crystal & symmetry & theory & result \\
\hline
Sc$_2$CuIn & P4/mmm & DFT-r2SCAN & electron occupation of the 5p subshell per indium atom 2.6; centroid of the occupied In 5p PDOS (E$_F$ = 0) -2.57 eV \\
Cu$_6$AgGa & P-6m2 & DFT-r2SCAN & electron occupation of the 4p subshell per gallium atom 2.9; centroid of the occupied Ga 4p PDOS (E$_F$ = 0) -3.89 eV \\
K$_2$Si$_2$S$_5$ & C2/c & r2SCAN+rVV10 & electron occupation of the 3p subshell per potassium atom 6.0; centre of gravity of the occupied K 3p states with respect to the top of the valence band -12.63 eV; electron occupation of the 3p subshell per silicon atom 2.2; electron occupation of the 3p subshell per sulfur atom 4.8; centre of gravity of the occupied S 3p states with respect to the top of the valence band -2.05 eV \\
Ba7AgBi2O2 & I4/mmm & r2SCAN+rVV10 & electron occupation of the 5p subshell per barium atom 5.9; centroid of the occupied Ba 5p PDOS (E$_F$ = 0) -14.55 eV; electron occupation of the 4d subshell per silver atom 9.9; centroid of the occupied Ag 4d PDOS (E$_F$ = 0) -4.47 eV; electron occupation of the 6s subshell per bismuth atom 1.8; centroid of the occupied Bi 6s PDOS (E$_F$ = 0) -10.60 eV \\
Ba$_3$Al$_2$N$_4$ & C2/c & DFT-r2SCAN & electron occupation of the 5p subshell per barium atom 5.9; centre of gravity of the occupied Ba 5p states with respect to the top of the valence band -12.50 eV; electron occupation of the 3p subshell per aluminum atom 1.0; centre of gravity of the occupied Al 3p states with respect to the top of the valence band -2.64 eV; electron occupation of the 2p subshell per nitrogen atom 4.6; centre of gravity of the occupied N 2p states with respect to the top of the valence band -1.60 eV \\
La$_6$GaTe$_5$ & C2/m & r2SCAN+rVV10 & electron occupation of the 5d subshell per lanthanum atom 2.1; centroid of the occupied La 5d PDOS (E$_F$ = 0) -2.71 eV; electron occupation of the 4f subshell per lanthanum atom 0.2; centroid of the occupied La 4f PDOS (E$_F$ = 0) -2.06 eV; electron occupation of the 4s subshell per gallium atom 1.2; centroid of the occupied Ga 4s PDOS (E$_F$ = 0) -5.63 eV \\
C2H8Ag2ClN5O3S2 & P-1 & r2SCAN+rVV10 & electron occupation of the 2p subshell per nitrogen atom 3.6; centre of gravity of the occupied N 2p states with respect to the top of the valence band -6.68 eV; electron occupation of the 1s subshell per hydrogen atom 0.5; centre of gravity of the occupied H 1s states with respect to the top of the valence band -8.72 eV; electron occupation of the 3p subshell per sulfur atom 4.4; centre of gravity of the occupied S 3p states with respect to the top of the valence band -2.70 eV \\
ZnPSeS$_2$ & C2/m & r2SCAN+rVV10 & electron occupation of the 3d subshell per zinc atom 10; centre of gravity of the occupied Zn 3d states with respect to the top of the valence band -6.47 eV; electron occupation of the 3p subshell per phosphorus atom 3.0; electron occupation of the 4p subshell per selenium atom 4.6; centre of gravity of the occupied Se 4p states with respect to the top of the valence band -2.49 eV; electron occupation of the 3p subshell per sulfur atom 4.7 \\
ScRhAgIn & F-43m & DFT-r2SCAN & electron occupation of the 5s subshell per indium atom 1.2; centroid of the occupied In 5s PDOS (E$_F$ = 0) -6.46 eV; electron occupation of the 5p subshell per indium atom 2.6; centroid of the occupied In 5p PDOS (E$_F$ = 0) -2.99 eV \\
H3O2 & C2/c & r2SCAN+rVV10 & electron occupation of the 1s subshell per hydrogen atom 0.3; centre of gravity of the occupied H 1s states with respect to the top of the valence band -7.26 eV; electron occupation of the 2p subshell per oxygen atom 4.7; centre of gravity of the occupied O 2p states with respect to the top of the valence band -4.10 eV \\
La$_3$CBi & Pm-3m & r2SCAN+rVV10 & electron occupation of the 5d subshell per lanthanum atom 2.1; electron occupation of the 4f subshell per lanthanum atom 0.2; centroid of the occupied La 4f PDOS (E$_F$ = 0) -1.54 eV; electron occupation of the 2p subshell per carbon atom 3.1; centroid of the occupied C 2p PDOS (E$_F$ = 0) -2.01 eV; electron occupation of the 6s subshell per bismuth atom 1.6 \\
Ni$_6$InAs & P4/mmm & DFT-r2SCAN & electron occupation of the 3d subshell per nickel atom 8.9; centroid of the occupied Ni 3d PDOS (E$_F$ = 0) -1.82 eV; electron occupation of the 5s subshell per indium atom 1.3; centroid of the occupied In 5s PDOS (E$_F$ = 0) -6.77 eV; electron occupation of the 5p subshell per indium atom 2.4; centroid of the occupied In 5p PDOS (E$_F$ = 0) -4.12 eV \\